Simulation summary

| Compound | Symmetry | System | Functional | Remark | Result |
|---|---|---|---|---|---|
| BaAl5 | P6/mmm | - | HSE06 hybrid DFT | without LO-TO splitting | highest phonon wavenumber at q = 0 (without LO–TO splitting) 303 1/cm |
| Ag5AuF6 | C2/m | electrons as charge carriers | HSE06 + SOC | - | Seebeck coefficient (1e+18 cm⁻³ doping, 600 K) -604 μV/K; Seebeck coefficient (1e+19 cm⁻³ doping, 600 K) -406 μV/K; Seebeck coefficient (1e+20 cm⁻³ doping, 600 K) -214 μV/K; Seebeck coefficient (1e+21 cm⁻³ doping, 600 K) -63 μV/K |
| Li8SrCd4 | I4/mmm | - | r2SCAN meta-GGA | - | CIE L* 91; CIE a* -1; CIELAB b* 6; C* 6 |
| Ti5Co6In | Cmmm | - | r2SCAN meta-GGA | - | calculated E_gap 0.0 eV |
| stillwellite-type strontium boroarsenate | - | electrons as charge carriers | r²SCAN + SOC | - | Seebeck coefficient (1e+18 cm⁻³ doping, 900 K) -557 μV/K; Seebeck coefficient (1e+19 cm⁻³ doping, 900 K) -360 μV/K; Seebeck coefficient (1e+20 cm⁻³ doping, 900 K) -175 μV/K |
| HfPd2Pt | I4/mmm | - | r2SCAN meta-GGA | - | asymmetry parameter η of the Hf EFG tensor 0.00; main component V_zz of the EFG tensor at Pd 5.76 ×10²¹ V/m²; asymmetry parameter η of the Pd EFG tensor 0.00 |
| AgPdF6 | P-1 | at 300 K | r2SCAN meta-GGA | - | median free path of the heat carriers 12 nm; median group speed of heat-conducting phonon modes 2.0 km/s; κ-weighted median phonon relaxation time 5.8 ps |
| Ca3Pd2Ag4 | C2/m | - | r2SCAN meta-GGA | - | width of the photon-energy range with hyperbolic dispersion 0.00 eV; mean imaginary part of the interband dielectric function from 800 to 2500 nm 35 |
| Al2S2ClBr | Cm | +2.4% biaxial strain in the (010) plane | rVV10 | - | wavenumber of the lowest-lying optical phonon at the Brillouin zone centre (negative if imaginary) 48.97 1/cm |
| Fm-3m TiN(100)/P63/mmc WSe2(0001) junction | - | - | r²SCAN+rVV10 | this method failed a lab check: work of separation | work per unit area to separate the interface into two free surfaces 0.70 J/m2 |
| Ru2Ir3 | R-3m | - | time-dependent r²SCAN | - | TDDFT principal electron energy-loss peak position 33.3 eV |
| Zr15Ru | Pm-3m | - | r2SCAN meta-GGA | - | V/N 22 Å³/atom |
| SrCo2Sn8 | Cccm | - | r2SCAN meta-GGA | - | mean atoms-in-molecules (AIM) basin volume for Sr 21.7 Å^3; mean atoms-in-molecules (AIM) basin volume for Co 14.4 Å^3; mean atoms-in-molecules (AIM) basin volume for Sn 27.0 Å^3 |
| Pa2AlC2 | I4/mmm | - | DFT (PBEsol) | - | V/N 16 Å³/atom |
| YPtSn | P63mc | - | DFT (PBEsol) | without LO-TO splitting | highest phonon wavenumber at q = 0 (without LO–TO splitting) 187 1/cm |
| MnV2Se2S2 | C2/m | - | r²SCAN shifted to the HSE06 gap | - | calculated onset energy in excess of the band gap E_g 0.39 eV; photon energy at which the direct absorption coefficient reaches 10 μm⁻¹ 1.58 eV; direct absorption coefficient at 589 nm 18 per μm; ideal solar cell efficiency for a 0.5 μm thick absorber with direct absorption only 21.5 % |
| Co2Ni2Ga | R-3m | - | r2SCAN meta-GGA | - | optical reflectivity R at 450 nm 54 %; optical reflectivity R at 550 nm 57 %; optical reflectivity R at 633 nm 62 %; optical reflectivity R at 650 nm 63 % |
| Cu2Ge(PO4)2(OH)2·4H2O | P21/c | - | r2SCAN meta-GGA | - | elastic constant C11 131 GPa; elastic constant C12 12.6 GPa; elastic constant C13 20.5 GPa; elastic constant C22 45.2 GPa; elastic constant C23 19.1 GPa; elastic constant C33 87.4 GPa |
| Zr2AuCd | P4mm | - | SevenNet-0 (machine-learned potential) | without LO-TO splitting | highest phonon wavenumber at q = 0 (without LO–TO splitting) 163 1/cm |
| Pd4Au4In | I4/mmm | - | r2SCAN meta-GGA | - | palladium 4d density of states at the Fermi energy per eV per palladium atom 0.33; gold 5d density of states at the Fermi energy per eV per gold atom 0.11; indium 5s density of states at the Fermi energy per eV per indium atom 0.17; indium 5p density of states at the Fermi energy per eV per indium atom 0.29 |
| Ag2HgGeTe2S2 | C2 | Sb on the Ge site, in the growth that favours it most | r²SCAN+rVV10 with HSE06 band edges | further charges may be stable | defect formation energy E^f for a mid-gap Fermi level 0.56 eV |
| L12 niobium trialuminide | - | - | r2SCAN meta-GGA | - | wavenumber of the lowest-lying optical phonon at the Brillouin zone centre (negative if imaginary) 221.9 1/cm |
| CaAgSb | P63mc | - | DFT (PBEsol) | - | wavenumber of the lowest-lying optical phonon at the Brillouin zone centre (negative if imaginary) 72.08 1/cm |
| Ca3Co3N5 | P-1 | - | r2SCAN meta-GGA | - | V/N 13 Å³/atom |